formula, functional, unrelaxed work of separation [J/m²], spacing [Å], work function of the contact [eV], change of vacuum level on adding the sheet [eV]
PtTe2/1L GeSe contact, r2SCAN+rVV10, 0.360, 3.303, 4.398, 0.012